Calculated properties

Task: estimate the r²SCAN result for Sr3Al2P4 [C2/c, monoclinic].
Answer: cell volume V (36 atoms) 896.4 Å³

Q: What does LDA give for Ge2SbGaTe5 [P3m1, trigonal]?
A: The cell volume V is 243.2 Å³, the number of formula units Z is 1 and the volume per atom is 27.02 Å³.

Task: estimate the r²SCAN result for Hf3Mo2Ga4 [P63/mcm, hexagonal].
Answer: cell volume V (Z = 2) 303.5 Å³ and volume per atom 16.86 Å³

Task: estimate the r²SCAN result for ScFeC2 [P63/mmc, hexagonal].
Answer: cell volume V (Z = 2) 83.36 Å³

Q: What does GGA-PBE give for MnCdSn2O6 [R3, rhombohedral]?
A: The cell volume V (hexagonal axes, Z = 3) is 389.6 Å³.

Q: What does optB88-vdW give for NbMo [Pm-3m, cubic]?
A: The cell volume V is 33.72 Å³ and the number of formula units Z is 1.

Q: What does PET-OMat-S (machine-learned potential) give for MnMoF6 [P63/mmc, hexagonal]?
A: The cell volume V is 230.2 Å³ and the number of formula units Z is 2.

Q: What does rVV10 give for Sn4ZrSTe9 [Cm, monoclinic]?
A: The cell volume V is 975.0 Å³, the number of atoms in the cell is 30 and the volume per atom is 32.50 Å³.